formula	symmetry	case	method	remark	result
petedunnite (CaZnSi2O6)	C2/c	oxygen-site fluorine, Wyckoff position 8f (0.14, 0.25, 0.68), at the chemical potential limit most favorable to the defect	r2SCAN with HSE06 band edges	-	defect formation energy of the +1 charge state for E_F at the valence band edge -2.44 eV; defect formation energy of the -1 charge state for E_F at the valence band edge 7.81 eV
α-Bi2O2(SeO3)	-	hydrogen in an interstitial position, defect formation energy minimized over growth conditions	r2SCAN+rVV10 with HSE06 band edges	-	defect formation energy of the +1 charge state for E_F at the valence band edge -1.32 eV; defect formation energy of the -1 charge state for E_F at the valence band edge 4.45 eV
cuspidine (Ca4Si2O7F2)	-	fluorine interstitial, defect formation energy minimized over growth conditions	r2SCAN with HSE06 band edges	-	defect formation energy of the +1 charge state for E_F at the valence band edge 0.79 eV; defect formation energy of the 0 charge state for E_F at the valence band edge 1.59 eV; defect formation energy of the -1 charge state for E_F at the valence band edge 3.87 eV
Al1 Ge1 P1 Sr2	P21/m	strontium-site lanthanum, Wyckoff position 2e (0.23, 0.25, 0.96), at the chemical potential limit most favorable to the defect	r2SCAN+rVV10 with HSE06 band edges	-	defect formation energy of the +1 charge state for E_F at the valence band edge -0.14 eV; defect formation energy of the 0 charge state for E_F at the valence band edge 0.53 eV
TlBiTe2	R-3m	Ni on Bi's site, in the growth that favours it most	r2SCAN+rVV10 with HSE06 band edges	further charges may be stable	defect formation energy of the -1 charge state for E_F at the valence band edge 1.21 eV; defect formation energy of the -2 charge state for E_F at the valence band edge 2.16 eV; defect formation energy of the -3 charge state for E_F at the valence band edge 2.99 eV
3R-CuRhO2	-	oxygen-site sulfur, defect formation energy minimized over growth conditions	r2SCAN with HSE06 band edges	-	defect formation energy of the 0 charge state for E_F at the valence band edge 1.22 eV
Bi1 Cu2 La1 O2 S2	P4mm	oxygen antisite on the sulfur site, 1b position, fractional coordinates 0.5, 0.5, 0.83, optimal growth conditions for forming the defect	r2SCAN with HSE06 band edges	-	defect formation energy of the 0 charge state for E_F at the valence band edge 1.26 eV; defect formation energy of the -2 charge state for E_F at the valence band edge 4.96 eV
alpha-CuInSe2	-	selenium vacancy, defect formation energy minimized over growth conditions	r2SCAN with HSE06 band edges	-	defect formation energy of the +2 charge state for E_F at the valence band edge 1.41 eV; defect formation energy of the 0 charge state for E_F at the valence band edge 1.35 eV; defect formation energy of the -1 charge state for E_F at the valence band edge 2.64 eV
MoO3-II	-	lithium in an interstitial position, host decomposition products as atomic reservoirs	r2SCAN+rVV10 with HSE06 band edges	further charges may be stable	defect formation energy of the +1 charge state for E_F at the valence band edge -1.69 eV; defect formation energy of the 0 charge state for E_F at the valence band edge 1.00 eV
Bi2 O2 S3 Sr2	C2/m	bismuth-site lead, defect formation energy minimized over growth conditions	r2SCAN with HSE06 band edges	-	defect formation energy of the +1 charge state for E_F at the valence band edge 1.24 eV; defect formation energy of the -1 charge state for E_F at the valence band edge 1.44 eV
beta-LiAsSe2	-	lithium interstitial, defect formation energy minimized over growth conditions	r2SCAN with HSE06 band edges	-	defect formation energy of the +1 charge state for E_F at the valence band edge -0.10 eV; defect formation energy of the 0 charge state for E_F at the valence band edge 1.17 eV
Li3 P7	P212121	phosphorus vacancy, Wyckoff position 4a at (0.03, 0.94, 0.57), chemical potentials most favourable to the defect	r2SCAN with HSE06 band edges	further charges may be stable	defect formation energy of the +3 charge state for E_F at the valence band edge 1.10 eV; defect formation energy of the +2 charge state for E_F at the valence band edge 1.24 eV; defect formation energy of the +1 charge state for E_F at the valence band edge 0.79 eV; defect formation energy of the 0 charge state for E_F at the valence band edge 2.07 eV; defect formation energy of the -1 charge state for E_F at the valence band edge 3.32 eV; defect formation energy of the -2 charge state for E_F at the valence band edge 5.01 eV